DFT results

Task: estimate the TPSS result for CoCu3 (Pm-3m) (remark: another spin order may be lower).
Answer: total magnetic moment per formula unit 1.45 μB